Simulation summary

Formula; Space group; Method; Result
orthorhombic Sc2ZrCu3Al3; No. 38; DFT-r2SCAN; "mean Sc Bader volume 11.4 Å3; mean Zr Bader volume 15.6 Å3; mean Cu Bader volume 23.8 Å3; mean Al Bader volume 13.0 Å3"
EuCo2(AsO4)2; R-3; r2SCAN+U; "mean Eu Bader volume 19.3 Å3; mean Co Bader volume 8.8 Å3; mean As Bader volume 7.7 Å3; mean O Bader volume 13.2 Å3"
trigonal CsGaZrBr6; No. 163; r2SCAN+rVV10; "mean Cs Bader volume 40.1 Å3; mean Ga Bader volume 22.7 Å3; mean Zr Bader volume 12.8 Å3; mean Br Bader volume 41.1 Å3"
monoclinic Sr2RhSnO6; No. 14; DFT-r2SCAN; "mean Sr Bader volume 15.6 Å3; mean Rh Bader volume 10.8 Å3; mean Sn Bader volume 9.5 Å3; mean O Bader volume 12.6 Å3"